Computed values

[r²SCAN+rVV10] IrTcTi2 (Fm-3m), (221) surface plane: surface energy = 3.5 J m⁻²
[r²SCAN+rVV10 with HSE06 band edges] niobium nitride (100)–1L-HfSe2 interface (remark: this method failed a lab check: a barrier's change between two contacts, against spectra): E_c − E_F at the interface = 0.163 eV, E_F − E_v at the interface = 0.973 eV
[r²SCAN+rVV10] Hf2Si4TaTi (Pmmm) (remark: doubtful: it includes the strain energy of another functional's geometry): ΔE_f = -0.4 eV per atom
[r²SCAN+rVV10] Eu2PI (R-3m): absolute local spin moment on Eu including SOC = 6.76 Bohr magnetons, net spin magnetic moment including spin–orbit interaction = 13.95 μB per formula unit
[PBEsol] Cs5AgCl4 (I4/mmm), +0.8% uniaxial strain along [001]: lowest optical phonon frequency at Γ (imaginary shown as negative) = 15.98 cm-1
[HSE06] HfO2, Va_O migration, monoclinic, q = +2 (remark: not checked against measurements): activation barrier for one jump of 2.65 Å (third-shortest jump length) = 0.87 eV
[r²SCAN] CaF8In2 (C2/m): Fröhlich polaron constant α of conduction electrons = 4.32, stabilisation energy of the electron polaron = 204 meV, polaron mass for electrons = 1.7 m0, average ħω_LO = 44 meV
[r²SCAN] Au3La3Pd (Imm2): mean Bader atomic volume of lanthanum = 23.2 Å^3, mean Bader atomic volume of palladium = 23.8 Å^3, mean Bader atomic volume of gold = 30.0 Å^3
[PBEsol] InN4PZn2 (I-4): C33 = 254.8 GPa, C44 = 116.1 GPa, Poisson's ratio (Hill) = 0.293, isotropic aggregate V_P = 6.918 km/s, transverse wave speed c_T in a polycrystalline solid = 3.742 km/s, Θ_D (elastic) = 551.0 K
[r²SCAN] Sc3Ti (Pmm2): (ρλ)_max (worst transport axis) = 78.5 ×10⁻¹⁶ Ω m²
[Meep, on r²SCAN] V2NH (P-3m1): extinction ratio of the wire-grid polarizer at 365 nm = 27.1 dB, transmittance of the wire-grid polarizer at 365 nm = 66 %
[r²SCAN+rVV10] Rb2Se6U2V (C2/m): mean Bader atomic volume of rubidium = 29.0 Å^3, mean Bader atomic volume of uranium = 20.8 Å^3, mean Bader atomic volume of vanadium = 12.5 Å^3, mean Bader atomic volume of selenium = 35.9 Å^3